Calculated properties

crystal & space group & system & method & smallest direct quasiparticle gap from G0W0 on top of HSE06 [eV] & excess of the smallest direct quasiparticle bandgap over the fundamental one in one-shot GW from HSE06 [eV] & experimental value \\
\hline
SnTe & #160 & start: HSE06 & G0W0 from HSE06 & 0.39 & 0.00 & SnTe (Fm-3m): band gap 0.18 eV \\